Computed values

| crystal | space group | system | method | remark | K0 [GPa] |
|---|---|---|---|---|---|
| VO2F·H2O | Pc | - | r²SCAN+rVV10 | - | 43 |
| Mg2Ir5B2As | P4/mbm | - | DFT-r2SCAN | - | 231 |
| cesium potassium gallium iodide (Cs2K2GaI5) | C2 | - | DFT-PBEsol | - | 11 |
| strontium calcium zinc nitride (SrCaZnN2) | I4mm | - | DFT-r2SCAN | - | 79 |
| Sr2SnSe3F2 | Pnma | - | DFT-r2SCAN | - | 46 |
| intermetallic CrMnRu2 | Amm2 | - | DFT-r2SCAN | - | 182 |
| strontium vanadium tungsten oxide (Sr16V7WO32) | P4/mmm | - | r²SCAN+U | - | 133 |
| intermetallic Hf6VCrMn8 | I4/mmm | on the lattice of Ti6VCrMn8 | DFT-r2SCAN | doubtful | 275 |
| dysprosium arsenate | I41/amd | - | DFT-r2SCAN | - | 146 |
| strontium bismuth scandium oxide (Sr2BiScO6) | P21/c | - | DFT-r2SCAN | - | 141 |
| intermetallic Sc3Pd2CuIn3 | P-62m | - | DFT-r2SCAN | - | 103 |
| magnesium platinum oxide (Mg2Pt3O8) | R-3m | - | DFT-r2SCAN | - | 145 |
| lanthanum nickel gallium silicide (La2Ni3GaSi4) | P-4m2 | - | DFT-r2SCAN | - | 123 |
| intermetallic Mg5NbIr6 | Immm | - | DFT-r2SCAN | - | 175 |
| magnesium palladium arsenide (MgPd7As2) | I4/mmm | - | DFT-r2SCAN | - | 148 |
| Cs2NbSCl5 | I4mm | - | r²SCAN+rVV10 | - | 16 |